According to r2SCAN, MoRuAu in Fmm2 has a density ρ of 13.89 g/cm^3, a mean NN distance of 2.654 Å and an average bond length from Mo to its 14 closest atoms of 2.912 Å.

At the r2SCAN+rVV10 level, ScTe$_{2}$ in Immm shows a density ρ of 6.15 g/cm^3, an energy relative to competing phases of 56 meV/atom, a cohesive energy (E$_{coh}$) of 4.22 eV per atom and a N(E$_{F}$) of 0.28 per eV per atom.